With r2SCAN, we obtain for Be5 Mg1 P4 (P2/m) a calculated min. direct gap of 1.40 eV.

With r2SCAN, we obtain for Sn5 Sr2 Zn3 (Ibam) an average partial charge on strontium by Bader partitioning of 1.43 e, an average partial charge on zinc by Bader partitioning of -0.17 e and an average partial charge on tin by Bader partitioning of -0.47 e.

Calculations on Al2 Au3 Pd1 Zr2 (P3m1) with r2SCAN yield a Fermi-level density of states g(EF) in the presence of SOC of 0.49 per eV per atom.

Calculations on Ga8 In3 Sn1 (P3m1) with r2SCAN yield an average partial charge on indium by Bader partitioning of 0.21 e, an average partial charge on gallium by Bader partitioning of -0.09 e and an average partial charge on tin by Bader partitioning of 0.10 e.

With HSE06, we obtain for a neutral sulfur-site vacancy in wurtz-stannite Cu2ZnSiS4 (under sulfur-rich conditions) an E_form of 3.0 eV.

With an optimally tuned hybrid, we obtain for Ca5P8 (C2/m) a calculated band gap Eg of 2.0 eV.

Calculations on N vacancy in SrMgP3O2N5 (P21/c) (site 4e at 0.32 0.02 0.7) with r2SCAN with HSE06 band edges (remark: further charges may be stable) yield a charge-state transition level (1+/0) referenced to the VBM of 2.95 eV, a charge-state transition level (1+/0) under the CBM of 2.67 eV, a charge-state transition level (0/1−) referenced to the VBM of 3.15 eV and a charge-state transition level (0/1−) under the CBM of 2.46 eV.

Calculations on the (100) surface of CsPrBr4 (P4/nbm) (against: GaAs) with r2SCAN+rVV10 (remark: about 1.3 eV less on a face of like energy; 4f levels left out) yield a surface ionisation energy I at the semilocal level of 7.47 eV and a surface electron affinity Eea calculated with a semilocal XC functional of 4.43 eV.